First-principles data

Within HSE06, v_O in Sr2Bi2O2S3 (No. 12) is found to have a transition level above valence band (+2/0) of 1.01 eV and a transition level below conduction band (+2/0) of 1.07 eV.
Hf_Ca in perovskite CaHfS3 was studied in HSE06, where its transition level above valence band (+2/+1) equals 2.26 eV, its transition level below conduction band (+2/+1) equals 0.08 eV, its transition level above valence band (+1/0) equals 2.32 eV and its transition level below conduction band (+1/0) equals 0.02 eV.
The v_Si–v_O complex in α-quartz SiO2 was studied in PBE0 (remark: v_O–v_Si(-2) may not be converged; v_O–v_Si(-4) may not be converged), where its transition level above valence band (-2/-4) equals 8.16 eV.
Within DD-RSH-CAM, Se vacancy in α-GeSe (Pnma) is found to have a transition level above valence band (+2/0) of 0.53 eV and a transition level below conduction band (+2/0) of 0.81 eV.
O vacancy in SrWON2 (P1) (site 1a at 0.49 0.0 0.04) was studied in DD-RSH-CAM (remark: further charges may be stable), where its transition level above valence band (+2/0) equals 1.24 eV and its transition level below conduction band (+2/0) equals 0.28 eV.
Within HSE06, Li_Hg in MgHg3Te4 (No. 215) is found to have a transition level above valence band (0/-1) of 0.03 eV and a transition level below conduction band (0/-1) of 0.74 eV.
Al_Li in LiAl(NH2)4 (No. 14) was studied in HSE06 (remark: further charges may be stable), where its transition level above valence band (+2/+1) equals 3.34 eV, its transition level below conduction band (+2/+1) equals 1.66 eV, its transition level above valence band (+1/0) equals 3.82 eV and its transition level below conduction band (+1/0) equals 1.19 eV.
V_Ir in ullmannite-type IrSbSe (No. 198) was studied in r2SCAN with HSE06 band edges (remark: further charges may be stable), where its transition level above valence band (+1/0) equals 0.64 eV, its transition level below conduction band (+1/0) equals 1.26 eV, its transition level above valence band (0/-1) equals 0.95 eV, its transition level below conduction band (0/-1) equals 0.96 eV, its transition level above valence band (-1/-2) equals 1.08 eV and its transition level below conduction band (-1/-2) equals 0.83 eV.
Within HSE06, Fe_Ta in Ta3N5 (No. 63) (8f lattice site located at 0, 0.13, 0.56) is found to have a transition level above valence band (-2/-3) of 2.11 eV and a transition level below conduction band (-2/-3) of 0.12 eV.
Zn vacancy in ZnInAsTe (R3m) was studied in HSE06 (remark: further charges may be stable), where its transition level above valence band (+2/-2) equals 0.14 eV and its transition level below conduction band (+2/-2) equals 0.87 eV.
Ta on Hf's site next to Zr on Hf's site in HfO2 (Pca21) was studied in r2SCAN (remark: some electrons of Ta_Hf–Zr_Hf(-4) may be the host's own), where its transition level above valence band (-3/-4) equals 4.63 eV.
Sb_Hf in amorphous AlHfO (atomic ratio Al:Hf:O = 25:12.5:62.5) (average over sites) was studied in HSE06 (remark: this method failed its lab check; a learned potential made the glass), where its transition level above valence band (+1/0) equals 3.18 eV, its transition level below conduction band (+1/0) equals 2.55 eV, its transition level above valence band (0/-1) equals 2.54 eV, its transition level below conduction band (0/-1) equals 3.19 eV, its transition level above valence band (+1/-1) equals 2.86 eV and its transition level below conduction band (+1/-1) equals 2.87 eV.
The Ge_Si–Al_Si complex in β-Si3N4 was studied in r2SCAN, where its transition level above valence band (0/-1) equals 0.18 eV.
Within HSE06, Sr_Ag in AgCd2AlO4 (No. 121) is found to have a transition level above valence band (+1/0) of 1.34 eV and a transition level below conduction band (+1/0) of 0.02 eV.
Within r2SCAN+rVV10 with HSE06 band edges, Li on Cd's site in Cu2CdGeTe2Se2 (C2) is found to have a transition level above valence band (0/-1) of 0.04 eV and a transition level below conduction band (0/-1) of 0.75 eV.
Within HSE06, holmium substituting for copper in CuMg2GaSe4 (I-42m) (remark: 4f levels left out) is found to have a transition level above valence band (+2/0) of 1.77 eV and a transition level below conduction band (+2/0) of 0.44 eV.